formula & space group & system & functional & remark & result & observed \\
\hline
orthorhombic tin selenide (SnSe) & Pnma & - & r2SCAN+rVV10 & - & vibrational entropy (50 K) 17.2 J/(mol K); vibrational entropy (100 K) 40.2 J/(mol K); vibrational entropy (200 K) 71.0 J/(mol K); vibrational entropy (298 K) 90.0 J/(mol K); vibrational entropy (600 K) 124.4 J/(mol K); vibrational entropy (1000 K) 149.8 J/(mol K) & standard entropy 88.7 J/(mol K) (298 K) \\
Ag2AuIrCl8 & P-1 & - & r2SCAN+rVV10 & - & energy above hull 24 meV/atom; cohesive energy 2.99 eV/atom; states at Fermi level 0.08 per eV per atom; unenhanced Sommerfeld coefficient 2.3 mJ/(mol K²); density 5.46 g/cm³; formation energy with spin-orbit coupling -0.638 eV/atom & - \\
Hf$_{2}$Ti$_{3}$In$_{3}$ & Immm & - & r2SCAN meta-GGA & - & energy above hull 13 meV/atom; cohesive energy 4.47 eV/atom; states at Fermi level 0.51 per eV per atom; unenhanced Sommerfeld coefficient 9.52 mJ/(mol K²); density 8.76 g/cm³; formation energy with spin-orbit coupling -0.229 eV/atom & - \\
Nb2BAs & P63/mmc & - & r2SCAN meta-GGA & - & energy above hull 22 meV/atom; cohesive energy 6.28 eV/atom; states at Fermi level 0.29 per eV per atom; unenhanced Sommerfeld coefficient 2.76 mJ/(mol K²); density 7.57 g/cm³ & - \\
Ti$_{2}$PdSn & P4/mmm & - & r2SCAN meta-GGA & - & energy above hull 16 meV/atom; cohesive energy 4.69 eV/atom; states at Fermi level 0.56 per eV per atom; unenhanced Sommerfeld coefficient 5.28 mJ/(mol K²); density 7.71 g/cm³; formation energy with spin-orbit coupling -0.511 eV/atom & - \\
Hf$_{2}$Sn & Pnma & - & r2SCAN meta-GGA & - & energy above hull 28 meV/atom; cohesive energy 5.69 eV/atom; states at Fermi level 0.65 per eV per atom; unenhanced Sommerfeld coefficient 4.56 mJ/(mol K²); density 12.25 g/cm³; formation energy with spin-orbit coupling -0.357 eV/atom & - \\
dinickel germanide (Ni2Ge) & P-62m & - & r2SCAN meta-GGA & - & energy above hull 6 meV/atom; cohesive energy 4.65 eV/atom; states at Fermi level 0.32 per eV per atom; unenhanced Sommerfeld coefficient 2.25 mJ/(mol K²); density 9.00 g/cm³ & - \\
ZrNbN$_{2}$ & Pmma & - & PBEsol+DMFT & - & electronic heat capacity coefficient γ 4.112 mJ/(mol K²) & - \\
SbInSe$_{2}$ & R-3m & - & DFT (PBEsol) & - & lowest optical phonon at the zone centre (negative if imaginary) 59.60 cm⁻¹; mean linear thermal expansion coefficient at 300 K 19.78 10⁻⁶/K; mean Grüneisen parameter at 300 K 1.744; heat capacity at constant pressure at 300 K 101.00 J/(mol K); entropy at 298.15 K 187.80 J/(mol K) & - \\
Re3PtFe4 & Fmm2 & - & PBEsol+DMFT & - & electronic heat capacity coefficient γ 20.792 mJ/(mol K²) & - \\
Y2Au5Zn3 & Cmc21 & - & r2SCAN meta-GGA & - & energy above hull 40 meV/atom; cohesive energy 3.58 eV/atom; states at Fermi level 0.42 per eV per atom; unenhanced Sommerfeld coefficient 10.0 mJ/(mol K²); density 11.87 g/cm³; formation energy with spin-orbit coupling -0.616 eV/atom & - \\
Ca$_{4}$Au$_{5}$In & P4/mmm & - & r2SCAN meta-GGA & - & energy above hull 92 meV/atom; cohesive energy 3.50 eV/atom; states at Fermi level 0.58 per eV per atom; unenhanced Sommerfeld coefficient 13.7 mJ/(mol K²); density 9.15 g/cm³; formation energy with spin-orbit coupling -0.715 eV/atom & - \\
CrZn$_{3}$Ir$_{5}$ & Imm2 & - & PBEsol+DMFT & - & electronic heat capacity coefficient γ 27.144 mJ/(mol K²) & - \\
VPd$_{5}$(010) & Cmmm & 5.7 Å thick film & PBEsol+DMFT & - & electronic heat capacity coefficient γ 16.050 mJ/(mol K²) & - \\
Rh$_{4}$Co & C2/m & - & PBEsol+DMFT & - & electronic heat capacity coefficient γ 31.320 mJ/(mol K²) & - \\
V$_{3}$NiRh$_{4}$ & Pmma & - & r2SCAN meta-GGA & - & energy above hull 35 meV/atom; cohesive energy 5.42 eV/atom; states at Fermi level 0.74 per eV per atom; unenhanced Sommerfeld coefficient 13.84 mJ/(mol K²); density 9.87 g/cm³ & - \\
Ta$_{4}$NbSn & C2/m & - & r2SCAN meta-GGA & - & energy above hull 93 meV/atom; cohesive energy 6.94 eV/atom; states at Fermi level 0.75 per eV per atom; unenhanced Sommerfeld coefficient 10.56 mJ/(mol K²); density 13.89 g/cm³; formation energy with spin-orbit coupling -0.032 eV/atom & - \\
La$_{3}$Cu$_{4}$Si$_{4}$ & Immm & - & r2SCAN meta-GGA & - & energy above hull 93 meV/atom; cohesive energy 4.75 eV/atom; states at Fermi level 0.29 per eV per atom; unenhanced Sommerfeld coefficient 7.5 mJ/(mol K²); density 6.18 g/cm³ & - \\
Sb-alloyed CuAl (Sb site fraction 2/10 on the Al sublattice) & - & - & r2SCAN meta-GGA & it fails the test of stability & volume change on forming from the elements -3.27 %; heat of formation -0.0962 eV/atom; energy above competing phases 0.1442 eV/atom & - \\
Nb2MoVS8 & Pmm2 & - & PBEsol+DMFT & - & electronic heat capacity coefficient γ 31.34 mJ/(mol K²) & - \\
Nb$_{3}$Mo$_{5}$ & Im-3m & - & r2SCAN meta-GGA & - & energy above hull 10 meV/atom; cohesive energy 6.04 eV/atom; states at Fermi level 0.48 per eV per atom; unenhanced Sommerfeld coefficient 9.12 mJ/(mol K²); density 9.61 g/cm³ & - \\
Y$_{2}$PdSn$_{2}$ & C2/m & - & r2SCAN meta-GGA & - & energy above hull 21 meV/atom; cohesive energy 4.69 eV/atom; states at Fermi level 0.55 per eV per atom; unenhanced Sommerfeld coefficient 6.45 mJ/(mol K²); density 7.11 g/cm³; formation energy with spin-orbit coupling -0.914 eV/atom & - \\
amorphous 87.6ZrO$_{2}$-12.4La$_{2}$O$_{3}$ (mol%) & - & - & r2SCAN+rVV10 & a learned potential made the glass & vibrational entropy at 300 K 2.44 k_B per atom; zero-point energy 64.2 meV/atom & - \\
Hf2MnRh & Fm-3m & - & r2SCAN meta-GGA & - & energy above hull 64 meV/atom; cohesive energy 5.83 eV/atom; states at Fermi level 0.25 per eV per atom; unenhanced Sommerfeld coefficient 2.36 mJ/(mol K²); density 13.07 g/cm³; formation energy with spin-orbit coupling -0.496 eV/atom & - \\
Ca$_{2}$Cu$_{4}$AlGe$_{3}$ & P-4m2 & - & r2SCAN meta-GGA & - & energy above hull 43 meV/atom; cohesive energy 3.89 eV/atom; states at Fermi level 0.36 per eV per atom; unenhanced Sommerfeld coefficient 8.4 mJ/(mol K²); density 5.62 g/cm³ & - \\
HfCrGa2 & Pnma & - & r2SCAN meta-GGA & - & energy above hull 24 meV/atom; cohesive energy 4.24 eV/atom; states at Fermi level 0.45 per eV per atom; unenhanced Sommerfeld coefficient 4.24 mJ/(mol K²); density 9.38 g/cm³; formation energy with spin-orbit coupling -0.360 eV/atom & - \\
RhAsS & Pca2$_{1}$ & - & r2SCAN meta-GGA & - & vibrational entropy (50 K) 2.7 J/(mol K); vibrational entropy (100 K) 15.3 J/(mol K); vibrational entropy (200 K) 46.2 J/(mol K); vibrational entropy (298 K) 70.8 J/(mol K); vibrational entropy (600 K) 119.7 J/(mol K); vibrational entropy (1000 K) 157.2 J/(mol K) & - \\
La2ON & R-3m & - & r2SCAN, harmonic & - & ratio of the lowest phonon gap's upper edge to its lower (1 if there is no gap) by r2SCAN 1.23; zero-point energy by r2SCAN 38.5 meV per atom; vibrational entropy at 298 K by r2SCAN 116.4 J/(mol K) & - \\
ZrNiSi & P-62m & - & PBEsol+DMFT & - & electronic heat capacity coefficient γ 4.791 mJ/(mol K²) & - \\
Cu$_{3}$GeF$_{8}$ & C222 & - & r2SCAN meta-GGA & - & energy above hull 126 meV/atom; cohesive energy 3.78 eV/atom; states at Fermi level 0.53 per eV per atom; unenhanced Sommerfeld coefficient 15.0 mJ/(mol K²); density 4.27 g/cm³ & - \\
half-Heusler MgCuBi & - & - & r2SCAN meta-GGA & - & vibrational entropy (50 K) 15.9 J/(mol K); vibrational entropy (100 K) 45.0 J/(mol K); vibrational entropy (200 K) 88.5 J/(mol K); vibrational entropy (298 K) 116.7 J/(mol K); vibrational entropy (600 K) 167.7 J/(mol K); vibrational entropy (1000 K) 205.8 J/(mol K) & - \\
V$_{4}$Ru$_{3}$Rh & P4/mmm & - & r2SCAN meta-GGA & - & energy above hull 69 meV/atom; cohesive energy 5.67 eV/atom; states at Fermi level 0.79 per eV per atom; unenhanced Sommerfeld coefficient 14.88 mJ/(mol K²); density 9.34 g/cm³ & - \\